Calculated properties

Formula; Symmetry; measured; Functional; Remark; Formation energy [eV per atom]
YCrO4 (yttrium chromate(V)); I41/amd, tetragonal; -; r²SCAN; -; -2.83
TaS2 (tantalum(IV) sulfide); Pa-3, cubic; TaS2 (phase not stated): formation enthalpy -84.6 kcal/mol (298 K); LDA; -; -0.98
Sc4CPb2; I4/mmm, tetragonal; -; r²SCAN+SOC; -; -0.82
Ni3Pd2AuSe8; R3m, rhombohedral; -; r²SCAN; -; -0.29
Ba2HfZrPd4; P4/mmm, tetragonal; -; r²SCAN; -; -0.55
Mg7NiO8; P4/nmm, tetragonal; -; r²SCAN+U; -; -2.82
Al5As3O3; Pmm2; -; LDA; -; -1.51
CoFe2S3; Imm2; -; r²SCAN; -; -0.50
In2AlPSb2; Cm, monoclinic; -; LDA; -; -0.16
NaHg2InS4; Cm, monoclinic; -; HSE06; doubtful: it includes the strain energy of another functional's geometry; -0.56
NiBe; Cmcm; -; r²SCAN; -; -0.34
Cu5Si2; C2/m, monoclinic; -; r²SCAN; -; -0.04
Zn2GeSiN4; I-4; -; r²SCAN; -; -0.63
Pb6CdSe7; I4/mmm, tetragonal; -; PET-OMat-S (machine-learned potential); -; -0.54
Sc4MnRh5; P4/mmm, tetragonal; -; r²SCAN; -; -0.95
CrRuIr4; C2/m, monoclinic; -; r²SCAN; -; -0.10
Co5InSe8; C2/m, monoclinic; -; r²SCAN; -; -0.30
C28H12F4N4O2S2; P-1, triclinic; -; r²SCAN+rVV10; -; -0.07
Sn3NbTe5; P-1, triclinic; -; r²SCAN+rVV10; -; -0.34
TlInF6; R-3; -; RPA@r²SCAN; doubtful: it includes the strain energy of another functional's geometry; -2.26
MgZn2MoN4; I-42m, tetragonal; -; r²SCAN; -; -0.56
FeGaIn; Pmmm, orthorhombic; -; RPA@r²SCAN; doubtful: it includes the strain energy of another functional's geometry; -0.02
Hf4Ir3Pd; Pm, monoclinic; -; r²SCAN; -; -0.95
Ca2LuWO6; C2/m, monoclinic; -; PBEsol; -; -2.93
BaRu2SiP; I4mm, tetragonal; -; r²SCAN; -; -0.88
Y4InN5; P3m1, trigonal; -; r²SCAN; -; -1.55
Co5Zn; P-62m, hexagonal; -; r²SCAN; -; 0.04
CoFeAl; I4mm, tetragonal; -; RPA@PBEsol; doubtful: it includes the strain energy of another functional's geometry; -0.22
Hf2CuN; Cmcm, orthorhombic; -; r²SCAN; -; -1.05
LaZn12Al; Fm-3c, cubic; -; LDA; -; -0.19
Li2ThAs2; P-3m1, trigonal; -; HSE06; -; -1.19
Sr2Pd4ZnPb3; P-4m2, tetragonal; -; OFR2; -; -0.50